{"formula": "CrTiTaC3", "sg": "Imm2", "case": "on the lattice of CrZrTaC3", "xc": "r2SCAN", "average distance from each atom to its closest neighbor [Å]": 2.230, "Ti-site bond length averaged over the 6 nearest neighbours [Å]": 2.241}
{"formula": "Sc16W16PN47", "sg": "P1", "xc": "r2SCANh", "computed energy gap [eV]": 1.58}
{"formula": "ZnSiN2", "sg": "R-3m", "case": "+1.6% uniaxial strain along [0001]", "xc": "HSE06@PBE", "computed Eg (direct) [eV]": 4.244}
{"formula": "Bi4Te3S3", "sg": "R3m", "xc": "r2SCAN+rVV10", "shear elastic modulus [GPa]": 19.7, "Young's modulus of elasticity [GPa]": 49.1, "Poisson's ratio σ": 0.25, "ρ [g/cm^3]": 7.20, "bulk modulus (K) [GPa]": 29.3, "universal anisotropy": 1.7}